DFT results

compound  space group  method  result
LuIn3  Pm-3m, cubic  DFT-PBEsol  unit cell volume 92.38 Å³; number of atoms in the cell 4; volume per atom 23.09 Å³
Sr2Si5N8  Pmn21  BLYP  cell volume V 379.8 Å³; number of atoms in the cell 30; volume per atom 12.66 Å³
PtNi2In4  R-3m, rhombohedral  SevenNet-l3i5 (machine-learned potential)  unit cell volume (hexagonal axes) 411.6 Å³; number of formula units Z 3
TlBr  P212121, orthorhombic  r2SCAN+rVV10  unit cell volume (Z = 8) 525.4 Å³
SrPtCuZn  R3m, rhombohedral  hybrid DFT (HSE06)  volume of the conventional unit cell (hexagonal axes) 263.0 Å³; number of formula units Z 3
InGa2Al3P6  C2, monoclinic  hybrid DFT (HSE06)  unit cell volume (Z = 2) 510.0 Å³
ordered YSc0.5Al0.5N2  Pmmm, orthorhombic  DFT-PBEsol  unit-cell volume 98.88 Å³; number of atoms in the cell 8
Sn2GeSeTe2  P3m1  PET-OMat-S (machine-learned potential)  unit-cell volume 180.2 Å³; number of formula units Z 1